Computed values

According to r²SCAN, Ta2NbMo [P4/mmm] has a principal EFG component Vzz at the Ta site of 1.60 ×10²¹ V/m², an EFG asymmetry parameter η at the Ta site of 0.00, a magnitude of the Ta quadrupole coupling constant of 122 MHz, a max. NQR freq. (Ta) of 26.2 MHz, a principal EFG component Vzz at the Nb site of 0.00 ×10²¹ V/m² and a principal EFG component Vzz at the Mo site of -0.94 ×10²¹ V/m².
At the r²SCAN level, rhombohedral Na2InAsI6 [R3, rhombohedral] shows an atomic volume of 39 A^3/atom.
According to HSE, Sb on Ge's site next to a vacancy of Ge in diamond-cubic Ge [Fd-3m] has an Eb for (Sb_Ge–Va_Ge)× from Sb_Ge• + Va_Ge′ (positive means attraction) of 1.05 eV, an Eb for (Sb_Ge–Va_Ge)′ from Sb_Ge• + Va_Ge′′ (positive means attraction) of 1.18 eV, an Eb for (Sb_Ge–Va_Ge)′′ from Sb_Ge• + Va_Ge′′′ (positive means attraction) of 1.41 eV and an Eb for (Sb_Ge–Va_Ge)′′′ from Sb_Ge• + Va_Ge′′′′ (positive means attraction) of 1.57 eV.
According to r2SCAN+rVV10, trigonal TiSn4C5 [P3m1, trigonal] has a hole effective mass mh* harmonically averaged over directions of 0.440 m_e and a median of the energy distribution of optical transitions of 4.759 eV.
At the r²SCAN level, orthorhombic Mg2GaGe [Amm2, orthorhombic] shows a N_4s(EF) of Ga in states/(eV·Ga atom) of 0.035, a N_4p(EF) of Ga in states/(eV·Ga atom) of 0.26, a N_4s(EF) of Ge in states/(eV·Ge atom) of 0.027 and a N_4p(EF) of Ge in states/(eV·Ge atom) of 0.22.
According to derived from AMSET without the carriers' screening of phonons (r2SCAN's bands fitted to HSE06's, with spin-orbit coupling), and from the phonons' Boltzmann equation (r2SCAN+rVV10), rhombohedral ordered Mg0.25Cd0.75Te2 [R-3, rhombohedral] (temperature: 300) has a peak n-type ZT at 900 K with the lattice thermal conductivity scaled from 300 K of 1.76.
According to r²SCAN, rhombohedral V3Fe2Al2 [R-3m, rhombohedral] has a principal EFG component Vzz at the Fe site of 1.96 ×10²¹ V/m², an EFG asymmetry parameter η at the Fe site of 0.00, a principal EFG component Vzz at the Al site of 0.95 ×10²¹ V/m², an EFG asymmetry parameter η at the Al site of 0.00, a magnitude of the Al quadrupole coupling constant of 3.37 MHz and a max. NQR freq. (Al) of 1.01 MHz.
At the r²SCAN level, hexagonal YNb2B6 [P6/mmm, hexagonal] shows a L* of 76, a color coordinate a* of -1, a CIELAB yellow-blue coordinate b* of 3 and a CIELAB chroma C* of 3.